Crystal	Space group	Case	Method	Result
NaMoO₂(PO₄)	P2₁/c, no. 14	-	r²SCAN	electron density-of-states effective mass 13 m_0; effective density of states in the conduction band at 300 K 1.1e+21 cm^-3; CB1–CB2 separation 0.00 eV; effective mass of holes 10 m_0; valence-band density-of-states effective mass 7.1 m_0; NV (300 K) 4.7e+20 cm^-3
CaPtPdGa₂	I4̄m2, no. 119	-	r²SCAN	electronic density of states near the Fermi level (within about 0.4 eV) 0.463 states/eV per atom
HfCrZn11	C2/m	-	r²SCAN	largest magnetic moment from the spin density integrated over an atomic sphere 3.22 μB
SnPtS₃Se	Cm, no. 8	uniaxial [001] strain of +3%	DD-PBE0	calculated minimum direct band gap 1.565 eV